At the DFT-PBEsol level, Ge4TeSe7 (P3m1) shows an elastic Debye temperature of 167.3 K.

According to DFT-r2SCAN, BaRhZn2In (P4/mmm) has a bulk modulus of 66 GPa.